FeWO4Cl (P4/nmm) by r2SCAN+U+rVV10 => logarithmic volume derivative of the magnetic moment 0.28, B 29.7 GPa
MnNiIr2 (I-4m2) by r2SCAN => logarithmic volume derivative of the magnetic moment 0.95, B 253 GPa
CaMn3V4O12 (C2/m) by r2SCAN+U => logarithmic volume derivative of the magnetic moment 0.20, B 210 GPa
Y2Nb2GeSi (P4mm) by r2SCAN => logarithmic volume derivative of the magnetic moment -0.17, B 106 GPa
Cs3Mo6O2(PO4)2(P2O7)4 (P-1) by r2SCAN+U => logarithmic volume derivative of the magnetic moment 0.08, B 42.5 GPa
VPd5As (P4/mmm) by r2SCAN => logarithmic volume derivative of the magnetic moment 0.57, B 168 GPa
SrLa3In2 (Pmm2) by r2SCAN => logarithmic volume derivative of the magnetic moment 0.73, B 38.0 GPa
Ba2PtInO6 (R-3m) by r2SCAN => logarithmic volume derivative of the magnetic moment 0.08, B 116 GPa
NH5FeP3O10 (C2/c) by r2SCAN+U => logarithmic volume derivative of the magnetic moment 0.00, B 63.6 GPa
YIr2Al3 (P6/mmm) by r2SCAN => logarithmic volume derivative of the magnetic moment 1.58, B 152 GPa
La3NiAl2O9 (P321) by r2SCAN+U => logarithmic volume derivative of the magnetic moment 1.34, B 190 GPa
Ir2CrAl (I4/mmm) by r2SCAN => logarithmic volume derivative of the magnetic moment 1.07, B 250 GPa